Computed values

* SiH₃I [P2₁/c, No. 14]: r²SCAN+rVV10 mean Bader charge (Si) 2.62 e, mean Bader charge (H) -0.67 e, mean Bader charge (I) -0.59 e
* PrMg₂Ni₉ [R3̄m, No. 166]: r²SCAN mean Bader charge (Pr) 1.48 e, mean Bader charge (Mg) 1.59 e, mean Bader charge (Ni) -0.52 e
* Sr₂Rh₉B₆ [P6/mmm, No. 191]: r²SCAN mean Bader charge (Sr) 1.40 e, mean Bader charge (Rh) -0.29 e, mean Bader charge (B) -0.03 e
* KPd₂Se₃ [R3̄m, No. 166]: r²SCAN+rVV10 mean Bader charge (K) 0.82 e, mean Bader charge (Pd) 0.16 e, mean Bader charge (Se) -0.38 e